Calculated properties

Task: estimate the PBEsol result for NiCuGa [P3m1] (on the lattice of NiCuAl).
Answer: mean nearest-neighbour distance 2.458 Å and average nearest-neighbor distance at the 12-coordinate Ga site 2.579 Å

Task: estimate the PBEsol result for a (0001) slab of quartz (SiO2) [P3_221, no. 154] (9.1 Å film).
Answer: mean nearest-neighbour distance 1.593 Å, height difference between the highest and lowest nuclei in the film 8.165 Å and shortest interatomic distance 1.520 Å

Task: estimate the PBEsol result for halite (NaCl) (on the lattice of AgCl).
Answer: mean nearest-neighbour distance 2.725 Å and average nearest-neighbor distance at the 6-coordinate Na site 2.725 Å

Task: estimate the PBEsol result for WIr2Cu [P4/mmm, no. 123] (on the lattice of WIr2Al).
Answer: mean nearest-neighbour distance 2.643 Å and average nearest-neighbor distance at the 12-coordinate Cu site 2.692 Å

Q: What does PBEsol give for rock-salt BaTe (+1.5% uniaxial strain along [001], other dimensions held)?
A: The mean nearest-neighbour distance is 3.472 Å, the distance from barium to the closest atom in its first coordination shell is 3.472 Å and the first-shell Ba bond distance (max.) is 3.524 Å.

Q: What does PBEsol give for WTaAl2 [P4/mmm, no. 123] (on the lattice of TiTaAl2)?
A: The mean nearest-neighbour distance is 2.804 Å and the average nearest-neighbor distance at the 12-coordinate W site is 2.812 Å.

Task: estimate the PBE result for BaNi2P2(101) [I4/mmm, no. 139] (11.3 Å film).
Answer: mean nearest-neighbour distance 2.422 Å, height difference between the highest and lowest nuclei in the film 10.11 Å and shortest interatomic distance 2.170 Å

Task: estimate the PBEsol result for gray tin (Sn) (+3% biaxial strain in the (001) plane, other dimensions held).
Answer: mean nearest-neighbour distance 2.889 Å, distance from tin to the closest atom in its first coordination shell 2.889 Å and first-shell Sn bond distance (max.) 2.889 Å

Q: What does PBEsol give for hcp Cd [P63/mmc] (+4.5% shear strain between [0001] and [11-20])?
A: The mean nearest-neighbour distance is 2.968 Å, the distance from cadmium to the closest atom in its first coordination shell is 2.968 Å and the first-shell Cd bond distance (max.) is 3.295 Å.

Task: estimate the PBEsol result for rock-salt TiN (+2.4% uniaxial strain along [111], other dimensions held).
Answer: mean nearest-neighbour distance 2.119 Å, distance from nitrogen to the closest atom in its first coordination shell 2.119 Å and first-shell N bond distance (max.) 2.119 Å

Q: What does PBEsol give for a (11-20)-cut slab of TaN (about 7 Å thick, with Nb for the outermost Ta)?
A: The mean nearest-neighbour distance is 2.137 Å, the thickness between the outermost atoms is 5.686 Å and the substituent–host nearest-neighbor distance in the film is 2.055 Å.

Task: estimate the PBEsol result for the (110) surface of half-Heusler TiNiSn [F-43m] (8.3 Å film).
Answer: mean nearest-neighbour distance 2.444 Å, height difference between the highest and lowest nuclei in the film 6.599 Å and shortest interatomic distance 2.344 Å

Task: estimate the PBE result for RbAu(110) [Pm-3m, no. 221] (8.9 Å film).
Answer: mean nearest-neighbour distance 3.593 Å, height difference between the highest and lowest nuclei in the film 5.862 Å and shortest interatomic distance 3.581 Å

Task: estimate the PBEsol result for CaF2 [Fm-3m] (remark: doubtful).
Answer: mean nearest-neighbour distance 2.349 Å

Q: What does PBE give for BaSrRu2O6 [Amm2, no. 38] (+1.5% uniaxial strain along [100], other dimensions held)?
A: The mean nearest-neighbour distance is 2.142 Å, the distance from oxygen to the closest atom in its first coordination shell is 1.974 Å and the first-shell O bond distance (max.) is 2.072 Å.

Task: estimate the PBEsol result for BaB6 [Pm-3m, no. 221] (on the lattice of CaB6).
Answer: mean nearest-neighbour distance 1.869 Å and average nearest-neighbor distance at the 24-coordinate Ba site 3.036 Å

Task: estimate the PBEsol result for Heusler LiPd2Ga(110) [Fm-3m, no. 225] (6.3 Å film).
Answer: mean nearest-neighbour distance 2.516 Å, height difference between the highest and lowest nuclei in the film 5.087 Å and shortest interatomic distance 2.421 Å

Q: What does PBEsol give for LuLi [Pm-3m] (on the lattice of LuAu)?
A: The mean nearest-neighbour distance is 3.012 Å and the average nearest-neighbor distance at the 8-coordinate Li site is 3.012 Å.

Q: What does PBEsol give for ZrTaC2 [P-6m2, no. 187] (on the lattice of ZrWC2)?
A: The mean nearest-neighbour distance is 2.219 Å and the average nearest-neighbor distance at the 6-coordinate Ta site is 2.198 Å.

Q: What does r2SCAN give for GaAl4Sb5(100) [Imm2, no. 44] (4.4 Å film)?
A: The mean nearest-neighbour distance is 2.612 Å, the height difference between the highest and lowest nuclei in the film is 2.730 Å and the shortest interatomic distance is 2.600 Å.

Task: estimate the PBEsol result for antiperovskite Sc3InC (on the lattice of Sc3AlC).
Answer: mean nearest-neighbour distance 2.421 Å and average nearest-neighbor distance at the 12-coordinate In site 3.162 Å

Task: estimate the PBEsol result for PtAl [I4_1/amd, no. 141] (on the lattice of PtCu).
Answer: mean nearest-neighbour distance 2.656 Å and average nearest-neighbor distance at the 12-coordinate Al site 2.664 Å

Q: What does PBEsol give for 3R-CaSi2 [R-3m, no. 166] (+2.4% uniaxial strain along [11-20], other dimensions held)?
A: The mean nearest-neighbour distance is 2.634 Å, the distance from calcium to the closest atom in its first coordination shell is 3.067 Å and the first-shell Ca bond distance (max.) is 3.093 Å.

Q: What does r2SCAN give for VTa2C3 [P-3m1, no. 164] (on the lattice of ZrTa2C3)?
A: The mean nearest-neighbour distance is 2.259 Å and the average nearest-neighbor distance at the 6-coordinate V site is 2.242 Å.